Simulation summary

| Compound | Symmetry | Functional | Result |
|---|---|---|---|
| Ni3Cu3Al2 | R-3m | PET-OMat-S (machine-learned potential) | cell volume (hexagonal axes) 283.3 Å³; number of atoms in the cell 24 |
| dicobalt nitride (Co2N) | P4_2/mnm | PET-OMat-S (machine-learned potential) | cell volume (Z = 2) 55.18 Å³; volume per atom 9.197 Å³ |
| Cs2Li3At5 | C2/m | r²SCAN | cell volume (20 atoms) 855.5 Å³ |
| Fe2Ni | P-3m1 | MEAM (force field) | cell volume 34.73 Å³; number of formula units Z 1; volume per atom 11.58 Å³ |
| NaLi3Pa2Se6 | C2/m | r²SCAN | cell volume 580.8 Å³; number of formula units Z 2 |
| L12 Fe3Ga | - | LDA | cell volume 45.46 Å³; number of formula units Z 1 |
| Bi4SOSe2Cl4 | Cm | LDA | cell volume (24 atoms) 605.6 Å³ |
| WPd2Ni2 | C2/m | MACE-MPA-0 (machine-learned potential) | cell volume (10 atoms) 136.1 Å³; volume per atom 13.61 Å³ |
| MgFe2AsN | Cmcm | r²SCAN | cell volume 264.2 Å³; number of atoms in the cell 20 |
| ZrSbN3 | R3c | r²SCAN | cell volume (hexagonal axes, Z = 6) 373.5 Å³ |
| In2Al2PAs3 | P-4m2 | PBEsol | cell volume (8 atoms) 198.1 Å³ |
| W2NbSe4Te2 | P3m1 | rVV10 | cell volume (9 atoms) 217.1 Å³ |